Calculated properties

We ran r2SCAN+rVV10 on Li2MgI4 (I-42m) and found that its volume of the unit cell is 497.1 Å³, its number of formula units Z is 2 and its volume per atom is 35.51 Å³.
When RhPd5 (P4/mmm) is calculated with PET-MAD-S 1.6 (machine-learned potential), the unit cell volume (Z = 1) is 88.16 Å³ and the volume per atom is 14.69 Å³.
When Ta6W5Mo (Immm) is calculated with hybrid DFT (HSE06), the volume of the conventional unit cell (24 atoms) is 400.6 Å³.
When rutile magnesium fluoride (P42/mnm) is calculated with DFT (PBE), the unit cell volume (Z = 2) is 68.28 Å³.
When LiV6O15 (Cm) is calculated with PBE+U, the unit-cell volume (Z = 2) is 565.0 Å³ and the volume per atom is 12.84 Å³.
We ran vdW-DF-cx on lead tetraborate (Pmn21) and found that its volume of the unit cell (Z = 2) is 205.9 Å³.
We ran DFT-LDA on LaAgCu4 (F-43m) and found that its cell volume V (Z = 4) is 356.8 Å³.
When Sr2PdH4 (Pnma) is calculated with DFT (r2SCAN), the unit-cell volume is 405.2 Å³, the number of formula units Z is 4 and the volume per atom is 14.47 Å³.
When Ge6SnSSe6 (R3m) is calculated with DFT (r2SCAN), the unit cell volume (hexagonal axes, Z = 3) is 1010 Å³ and the volume per atom is 24.06 Å³.
When Sr2O(CN2) (R-3m) is calculated with rev-vdW-DF2, the cell volume V (hexagonal axes, Z = 3) is 302.8 Å³.
When ZnGa2SiN4 (I-42m) is calculated with r2SCAN-L, the unit cell volume (Z = 2) is 173.8 Å³ and the volume per atom is 10.86 Å³.
When La2PbO5 (Pbam) is calculated with SCAN+rVV10, the cell volume (Z = 2) is 224.3 Å³.
We ran DFT (r2SCAN) on NaCaB5O6(OH)6·5H2O (P-1) and found that its unit-cell volume is 670.4 Å³ and its number of formula units Z is 2.
When GeSb2SeTe3 (Imm2) is calculated with DFT (r2SCAN), the volume of the unit cell is 441.1 Å³ and the number of atoms in the cell is 14.
We ran PET-OMat-S (machine-learned potential) on Pd2LiCd5 (Cmmm) and found that its unit cell volume is 298.3 Å³, its number of formula units Z is 2 and its volume per atom is 18.64 Å³.
When Ca6BiSiN2 (Fm-3m) is calculated with SCAN, the cell volume V is 902.3 Å³ and the number of formula units Z is 4.
When PdBi2 (Pa-3) is calculated with DFT (r2SCAN), the conventional cell volume is 311.4 Å³ and the number of atoms in the cell is 12.
We ran DFT (PBEsol) on Nb2Cd3Sb4 (P-43m) and found that its conventional cell volume (Z = 1) is 253.9 Å³ and its volume per atom is 28.21 Å³.
We ran PET-OMAD-S+D3(BJ) (machine-learned potential) on KNa2Au3As2 (R-3m) and found that its unit cell volume (hexagonal axes) is 524.1 Å³, its number of atoms in the cell is 24 and its volume per atom is 21.84 Å³.
We ran DFT (PBEsol) on Nb2WMo (F-43m) and found that its volume of the conventional unit cell is 260.8 Å³, its number of atoms in the cell is 16 and its volume per atom is 16.30 Å³.
When Tl2LiInCl6 (P4/mmm) is calculated with DFT (PBEsol), the volume of the conventional unit cell (10 atoms) is 256.3 Å³.
We ran DFT (r2SCAN) on Na2Lu2S3O (C2) (remark: doubtful: the cell's symmetry or starting geometry may have kept it from a lower structure) and found that its unit cell volume (Z = 2) is 307.5 Å³.
When Ti5Au2Al (I4/mmm) is calculated with DFT (r2SCAN), the volume of the conventional unit cell is 266.7 Å³ and the number of atoms in the cell is 16.
When GdIr2 (P63/mmc) is calculated with DFT (r2SCAN), the conventional cell volume is 216.1 Å³ and the number of atoms in the cell is 12.
We ran DFT (r2SCAN) on yttrium fluoroselenide (P63/mmc) and found that its conventional cell volume is 445.3 Å³ and its number of atoms in the cell is 18.
When RbBO2 (R-3c) is calculated with r2SCAN+D4, the unit-cell volume (hexagonal axes, Z = 18) is 1145 Å³ and the volume per atom is 15.90 Å³.
We ran DFT (r2SCAN) on Pb2AlTaO6 (P4/mmm) and found that its cell volume (Z = 1) is 122.4 Å³ and its volume per atom is 12.24 Å³.
When Sc4PtCo2Ga (R-3m) is calculated with DFT (PBEsol), the volume of the unit cell (hexagonal axes) is 390.8 Å³ and the number of atoms in the cell is 24.
We ran HSEsol on Hf4CN2 (I-4m2) and found that its cell volume is 186.1 Å³ and its number of formula units Z is 2.
When ordered Cd0.5Hg0.5Te (P4/mmm) is calculated with DFT (PBEsol), the cell volume (4 atoms) is 107.7 Å³ and the volume per atom is 26.93 Å³.
When Nb2Mg (I4/mmm) is calculated with hybrid DFT (HSE06), the cell volume V is 113.9 Å³ and the number of atoms in the cell is 6.
When Hf2NbN3 (Immm) is calculated with MACE-MPA-0 (machine-learned potential), the unit cell volume (12 atoms) is 137.9 Å³.